formula	space group	functional	remark	result	experiment
La4Mg3	I4/mmm	r2SCAN	-	distance to the convex hull 71 meV per atom; cohesive energy (E_coh) 3.02 eV/atom; electronic density of states at the Fermi level N(EF) 0.96 per eV per atom; bare electronic specific heat coefficient γ 15.82 mJ/(mol K²); D_calc 4.68 g/cm3	-
amorphous Y41Zr38Hf21 oxide	-	r2SCAN+rVV10	a learned potential made the glass	S_vib(300 K) 2.44 k_B per atom; E_ZPE 64.2 meV per atom	-
K2Mg(CO3)2	R-3m	r2SCAN	-	CV at 50 K 33 J/(mol K); CV at 100 K 94 J/(mol K); CV at 200 K 152 J/(mol K); CV at 298 K 183 J/(mol K); CV at 600 K 232 J/(mol K); CV at 1000 K 255 J/(mol K)	-
AuSn	Fm-3m	r2SCAN	-	distance to the convex hull 43 meV per atom; cohesive energy (E_coh) 3.43 eV/atom; electronic density of states at the Fermi level N(EF) 0.43 per eV per atom; bare electronic specific heat coefficient γ 2.00 mJ/(mol K²); D_calc 11.37 g/cm3; formation enthalpy with spin-orbit coupling -0.083 eV/atom	AuSn (NiAs type, P63/mmc): density = 11.6 g/cm³, formation enthalpy = -30.1 kJ/mol, or -0.156 eV/atom (298 K)
LaAu5	P6/mmm	r2SCAN	-	distance to the convex hull 66 meV per atom; cohesive energy (E_coh) 4.00 eV/atom; electronic density of states at the Fermi level N(EF) 0.42 per eV per atom; bare electronic specific heat coefficient γ 5.88 mJ/(mol K²); D_calc 14.74 g/cm3; formation enthalpy with spin-orbit coupling -0.511 eV/atom	-
CsCl-type cobalt monosilicide (CoSi)	Pm-3m	r2SCAN	-	CV at 50 K 4.0 J/(mol K); CV at 100 K 18.8 J/(mol K); CV at 200 K 37.0 J/(mol K); CV at 298 K 43.4 J/(mol K); CV at 600 K 48.2 J/(mol K); CV at 1000 K 49.2 J/(mol K)	CoSi (P213): heat capacity = 43.6 J/(mol K) (298 K)
Cu3Mn3O8	R-3m	r2SCAN+U	-	distance to the convex hull 26 meV per atom; electronic density of states at the Fermi level N(EF) 0.39 per eV per atom; bare electronic specific heat coefficient γ 12.9 mJ/(mol K²); D_calc 5.59 g/cm3	-
nickel(II) hexacyanoplatinate(IV) (NiPt(CN)6)	Fm-3m	r2SCAN	-	CV at 50 K 41 J/(mol K); CV at 100 K 101 J/(mol K); CV at 200 K 195 J/(mol K); CV at 298 K 241 J/(mol K); CV at 600 K 288 J/(mol K); CV at 1000 K 315 J/(mol K)	-
CrRh4Pt	Pmmm	r2SCAN	-	distance to the convex hull 72 meV per atom; cohesive energy (E_coh) 5.24 eV/atom; electronic density of states at the Fermi level N(EF) 1.16 per eV per atom; bare electronic specific heat coefficient γ 16.50 mJ/(mol K²); D_calc 13.13 g/cm3; formation enthalpy with spin-orbit coupling -0.088 eV/atom	-
Pd2AgSn	P4/mmm	PBEsol+DMFT	-	Sommerfeld constant 3.900 mJ/(mol K²)	-
Rh6Ga5Al	Immm	r2SCAN	-	distance to the convex hull 1 meV per atom; cohesive energy (E_coh) 5.00 eV/atom; electronic density of states at the Fermi level N(EF) 0.31 per eV per atom; bare electronic specific heat coefficient γ 8.8 mJ/(mol K²); D_calc 10.2 g/cm3	-
PdRhF6	R-3	r2SCAN	-	phonon entropy Sph(50 K) 13.6 J/(mol K); phonon entropy Sph(100 K) 48.8 J/(mol K); phonon entropy Sph(200 K) 122.4 J/(mol K); phonon entropy Sph(298 K) 182.4 J/(mol K); phonon entropy Sph(600 K) 308.0 J/(mol K); phonon entropy Sph(1000 K) 406.4 J/(mol K)	-
La2RhCu3As4	P-4m2	r2SCAN	-	distance to the convex hull 120 meV per atom; cohesive energy (E_coh) 4.43 eV/atom; electronic density of states at the Fermi level N(EF) 0.50 per eV per atom; bare electronic specific heat coefficient γ 11.7 mJ/(mol K²); D_calc 7.84 g/cm3	-
ErMn12	I-4m2	r2SCAN	-	distance to the convex hull 16 meV per atom; electronic density of states at the Fermi level N(EF) 0.34 per eV per atom; bare electronic specific heat coefficient γ 10.5 mJ/(mol K²); D_calc 6.69 g/cm3; net magnetic moment excluding 4f moments 0.00 μB per formula unit	-
A15 V3Au	Pm-3n	PBEsol+DMFT	-	Sommerfeld constant 38.248 mJ/(mol K²)	-
Mn3Pd12Zn	P4/mmm	r2SCAN	-	distance to the convex hull 15 meV per atom; cohesive energy (E_coh) 4.12 eV/atom; electronic density of states at the Fermi level N(EF) 0.86 per eV per atom; bare electronic specific heat coefficient γ 32.5 mJ/(mol K²); D_calc 10.6 g/cm3	-